r2SCAN meta-GGA predicts that IrAl3 in P-3m1 has a unit cell volume of 60.35 Å³, a number of atoms in the cell of 4 and a volume per atom of 15.09 Å³.
MACE-MPA-0 (machine-learned potential) gives Sn4S5Se3 in R3m a unit cell volume (hexagonal axes) of 915.1 Å³ and a number of formula units Z of 3.
DFT (PBEsol) predicts that cerium fluorosulfide in P6₃/mmc, hexagonal has a unit cell volume of 107.6 Å³, a number of atoms in the cell of 6 and a volume per atom of 17.94 Å³.
DFT-LDA gives As₂GaN₃ in P3m1, trigonal (remark: doubtful: it relaxed to a cell whose proportions differ from the given one's by over 8%) a unit cell volume of 89.05 Å³ and a number of formula units Z of 1.
r2SCAN meta-GGA predicts that AgMgInSe3 in C222 has a unit cell volume of 656.9 Å³ and a number of formula units Z of 4.
r2SCAN meta-GGA gives Zr₃Zn₂Ga in Cmmm, orthorhombic a unit cell volume of 221.3 Å³ and a number of formula units Z of 2.
DFT (PBE) gives Li₄NbO₄ in I4/m, tetragonal a unit cell volume of 199.1 Å³, a number of formula units Z of 2 and a volume per atom of 11.06 Å³.
r2SCAN+D3(BJ) predicts that antimony trioxide in P2₁/m, monoclinic has a unit cell volume (Z = 4) of 349.2 Å³ and a volume per atom of 17.46 Å³.
DFT (PBEsol) gives cesium silver bismuth bromide double perovskite a unit cell volume of 1401 Å³ and a number of formula units Z of 4.
HSE06 hybrid DFT gives Ni12AlSi3 in P4/mmm a unit cell volume (Z = 1) of 168.1 Å³.
MACE-MPA-0 (machine-learned potential) gives ScAu₃ in P6₃/mmc, hexagonal a unit cell volume of 147.3 Å³, a number of atoms in the cell of 8 and a volume per atom of 18.42 Å³.
DFT (PBE) gives B2 W₀.₅Mo₀.₅ in Pm-3m, cubic a unit cell volume (2 atoms) of 31.84 Å³.
r2SCAN meta-GGA predicts that dizirconium silicide in I4/mcm, tetragonal has a unit cell volume of 232.9 Å³ and a number of formula units Z of 4.
r2SCAN meta-GGA gives ZrTi₅Ga₂O₂ in Amm2, orthorhombic a unit cell volume of 280.3 Å³ and a number of formula units Z of 2.
HSE06 hybrid DFT gives Sc₃InAl₂N₆ in Amm2, orthorhombic a unit cell volume of 255.3 Å³ and a number of formula units Z of 2.
r2SCAN+SOC predicts that CaLa2Zn in P4mm has a unit cell volume of 128.7 Å³ and a number of formula units Z of 1.
r2SCAN-L gives Fe₃Ir in Pm-3n, cubic a unit cell volume of 103.2 Å³ and a number of formula units Z of 2.
r2SCAN+rVV10 predicts that Na₃HoBr₆ in R3, rhombohedral has a unit cell volume (hexagonal axes) of 892.8 Å³, a number of atoms in the cell of 30 and a volume per atom of 29.76 Å³.
r2SCAN meta-GGA gives Mg₂InBi in P4/mmm, tetragonal a unit cell volume of 99.65 Å³ and a number of atoms in the cell of 4.
DFT-LDA gives CuAl₃ in P2₁/m, monoclinic a unit cell volume (Z = 2) of 115.1 Å³.
r2SCAN+U predicts that Zn₈Fe₄SbO₄(PO₄)₇ in P1, triclinic has a unit cell volume of 644.8 Å³ and a number of formula units Z of 1.
SevenNet-l3i5 (machine-learned potential) predicts that Hf3Pt2CoAl3 in P-62m has a unit cell volume (9 atoms) of 154.0 Å³.
r2SCAN meta-GGA gives Ti₂SnB in R-3m, rhombohedral a unit cell volume (hexagonal axes) of 363.8 Å³ and a number of formula units Z of 6.
r2SCAN meta-GGA predicts that TiNbNi2 in P3m1 has a unit cell volume (Z = 3) of 164.2 Å³.